Calculated properties

fcc Pt(100)/defect chalcopyrite ZnAl2Te4(100) stack
functional: r2SCAN+rVV10
d_min (film–substrate): 2.41 Å
potential step due to the interface dipole: 0.353 eV

P4/mmm CoPt(100) on Cmc21 Y3GaO6(110)
functional: r2SCAN+rVV10
d_min (film–substrate): 2.09 Å
potential step due to the interface dipole: 1.35 eV

hcp Lu(10-11)/half-Heusler YNiSb(110) stack
functional: r2SCAN+rVV10
d_min (film–substrate): 2.46 Å
potential step due to the interface dipole: -0.22 eV

body-centered tetragonal In(001)/tetragonal NbP(001) stack, fit 2
functional: r2SCAN+rVV10
d_min (film–substrate): 2.97 Å

SiC(100) [F-43m]/cubic SiC2N4(100) stack
functional: r2SCAN+rVV10
d_min (film–substrate): 1.69 Å

tetragonal TiAl(001)/cubic CaF2(111) stack
functional: r2SCAN+rVV10
d_min (film–substrate): 1.99 Å
potential step due to the interface dipole: 2.49 eV

anti-Ruddlesden–Popper Ca4Bi2O(001)/cubic Si(111) stack
functional: r2SCAN+rVV10
d_min (film–substrate): 2.83 Å

fluorite-type DyH2(110)/rhombohedral GeTe(11-20) stack
functional: r2SCAN+rVV10
d_min (film–substrate): 2.78 Å
potential step due to the interface dipole: -2.51 eV

cubic Sc3InN(100)/cubic BAs(110) stack
functional: r2SCAN+rVV10
d_min (film–substrate): 2.38 Å
potential step due to the interface dipole: -1.79 eV

hexagonal Hf2S(0001)/wurtzite-stannite Cu2ZnSiS4(110) stack
functional: r2SCAN+rVV10
d_min (film–substrate): 2.49 Å
potential step due to the interface dipole: -0.28 eV

cubic TiC(100)/tetragonal MgSiAs2(101) stack
functional: r2SCAN+rVV10
d_min (film–substrate): 2.06 Å
potential step due to the interface dipole: 0.48 eV

cubic K2O(110)/cubic C(110) stack, fit 3
functional: r2SCAN+rVV10
d_min (film–substrate): 2.95 Å

hexagonal Ta2AlC(0001)/cubic BAs(110) stack
functional: r2SCAN+rVV10
d_min (film–substrate): 2.26 Å
potential step due to the interface dipole: 0.331 eV

cubic Cu3Au(100)/hexagonal SrCuAs(10-10) stack
functional: r2SCAN+rVV10
d_min (film–substrate): 2.33 Å
potential step due to the interface dipole: 0.94 eV

CsCl-type TmTl(100)/4H SiC(11-20) stack
functional: r2SCAN+rVV10
d_min (film–substrate): 2.34 Å
potential step due to the interface dipole: -1.87 eV

cubic LaSe(100)/half-Heusler YPtSb(100) stack
functional: r2SCAN+rVV10
d_min (film–substrate): 2.63 Å
potential step due to the interface dipole: -1.20 eV

Fm-3m Pd(110) on Cmc21 HfGeTe4(010)
functional: r2SCAN+rVV10
d_min (film–substrate): 2.56 Å
potential step due to the interface dipole: 0.48 eV

cubic TaC(100)/tetragonal InGaSb2(001) [zincblende (100)] stack
functional: r2SCAN+rVV10
d_min (film–substrate): 2.09 Å
potential step due to the interface dipole: -0.741 eV

C49 ZrSi2(010)/cubic CsPbBr3(100) stack
functional: r2SCAN+rVV10
d_min (film–substrate): 2.68 Å

P63/mmc MnAs(10-10) on C2/m As2Te3(001)
functional: r2SCAN+rVV10
d_min (film–substrate): 2.44 Å
potential step due to the interface dipole: 0.424 eV

P4/mmm FePt(001) on I-42d CuInTe2(001)
functional: r2SCAN+rVV10
d_min (film–substrate): 2.59 Å
potential step due to the interface dipole: -0.899 eV

P63/mmc Mg(10-10) on Fm-3m NaI(100)
functional: r2SCAN+rVV10
d_min (film–substrate): 3.10 Å
potential step due to the interface dipole: 0.604 eV

Fm-3m PtIn2(111) on R-3m TlSbTe2(0001)
functional: r2SCAN+rVV10
d_min (film–substrate): 2.82 Å
potential step due to the interface dipole: 0.76 eV

rock-salt InTe(111)/trigonal SnSe2(0001) stack
functional: r2SCAN+rVV10
d_min (film–substrate): 2.59 Å
potential step due to the interface dipole: -1.20 eV